We ran r²SCAN on Al2CN2O2 (P63/mmc) and found that its average electron effective mass is 1.56 mₑ.